Q: What does r²SCAN+U+rVV10 give for Cl6 Cs1 Ni1 Sb1 (space group #149)?
A: The sizes of spin moments (with spin-orbit coupling, Ni) is 1.69 μB and the net spin moment (with spin-orbit coupling) is 2.00 μB per formula unit.

Task: estimate the r2SCAN result for Co1 Pt4 (space group #139).
Answer: sizes of spin moments (with spin-orbit coupling, Co) 2.24 μB and net spin moment (with spin-orbit coupling) 3.08 μB per formula unit

Q: What does r2SCAN give for Au8 Ni4 Sr1 (space group #139)?
A: The sizes of spin moments (with spin-orbit coupling, Ni) is 0.69 μB.

Q: What does r2SCAN give for Ir1 Ni1 (space group #129)?
A: The sizes of spin moments (with spin-orbit coupling, Ni) is 0.76 μB and the sizes of spin moments (with spin-orbit coupling, Ir) is 0.24 μB.

Task: estimate the r²SCAN+U result for Cr1 F6 Np1 (space group #148).
Answer: sizes of spin moments (with spin-orbit coupling, Cr) 2.48 μB, sizes of spin moments (with spin-orbit coupling, Np) 3.28 μB and net spin moment (with spin-orbit coupling) 6.88 μB per formula unit

Task: estimate the r2SCAN result for PtAlRhO6 (space group P-31c).
Answer: sizes of spin moments (with spin-orbit coupling, Pt) 0.15 μB, sizes of spin moments (with spin-orbit coupling, Rh) 0.51 μB, sizes of spin moments (with spin-orbit coupling, O) 0.17 μB and net spin moment (with spin-orbit coupling) 1.91 μB per formula unit

Q: What does r²SCAN+rVV10 give for AgHg5O6 (space group P-1)?
A: The sizes of spin moments (with spin-orbit coupling, Ag) is 0.38 μB.

Q: What does r²SCAN+U give for Ge1 Na1 O5 U1 (space group #15)?
A: The sizes of spin moments (with spin-orbit coupling, U) is 0.83 μB.

Q: What does r²SCAN+U give for Ca2NpMoO6 (space group P21/c)?
A: The sizes of spin moments (with spin-orbit coupling, Np) is 1.86 μB, the sizes of spin moments (with spin-orbit coupling, Mo) is 1.68 μB and the net spin moment (with spin-orbit coupling) is 4.88 μB per formula unit.

Task: estimate the r2SCAN result for Au1 Pt4 U1 (space group #216).
Answer: sizes of spin moments (with spin-orbit coupling, U) 1.75 μB

Task: estimate the r2SCAN result for Mn1 Ta1 Ti1 (space group #74).
Answer: sizes of spin moments (with spin-orbit coupling, Ti) 0.72 μB, sizes of spin moments (with spin-orbit coupling, Ta) 0.31 μB, sizes of spin moments (with spin-orbit coupling, Mn) 2.01 μB and net spin moment (with spin-orbit coupling) 0.50 μB per formula unit

Task: estimate the r²SCAN+rVV10 result for Ba1 Cs2 Se7 U2 (space group #139).
Answer: sizes of spin moments (with spin-orbit coupling, U) 1.17 μB